First-principles data

## V₂W₂S₅Te₃ (No. 6), -2.25% (100) biaxial strain
r2SCAN+D3(BJ) results
calculated band gap: 0.0 eV

## SrAl2S4 (Fddd), holes
HSE06+SOC results
Seebeck coefficient at 600 K (doping 1e+18 per cm³): 690 μV/K
Seebeck coefficient at 600 K (doping 1e+19 per cm³): 492 μV/K
Seebeck coefficient at 600 K (doping 1e+20 per cm³): 295 μV/K
Seebeck coefficient at 600 K (doping 1e+21 per cm³): 104 μV/K

## Sc3Te4 (Cmmm)
r2SCAN+rVV10 results
reflectance (450 nm): 30 %
reflectance (550 nm): 37 %
reflectance (633 nm): 34 %
reflectance (650 nm): 33 %

## MnCeRbS₃ (No. 63)
r2SCAN+rVV10 results
energy above hull: 31 meV/atom
cohesive energy: 4.75 eV/atom
density: 3.78 g/cm³